First-principles data

Formula  Symmetry  System  Theory  Mean lattice thermal conductivity at 300 K by the Boltzmann equation in a learned potential [W/(m K)]  Lattice thermal conductivity in its best direction at 300 K by the Boltzmann equation in a learned potential [W/(m K)]  Lattice thermal conductivity in its worst direction at 300 K by the Boltzmann equation in a learned potential [W/(m K)]  Ratio of the best direction's lattice thermal conductivity to the worst's at 300 K by the Boltzmann equation in a learned potential  Mean lattice thermal conductivity with one isotope of each element at 300 K by the Boltzmann equation in a learned potential [W/(m K)]  Mean width of the phonons, as a share of their frequency, at 300 K by the Boltzmann equation in a learned potential [%]
CsAlSi7P2  P2_1/m  temperature: 300  Boltzmann equation in PET-MAD, on a structure that the potential relaxed and DFT didn't  10.77  15.77  2.78  5.66  11.08  0.65
LiAgCdSnSe4  I-4  temperature: 300  Boltzmann equation in PET-MAD, on a structure that the potential relaxed and DFT didn't  1.44  1.49  1.41  1.06  1.45  3.41
Mg6SeS5  C2/m  temperature: 300  Boltzmann equation in PET-MAD, on a structure that the potential relaxed and DFT didn't  5.68  6.31  4.79  1.32  5.80  1.73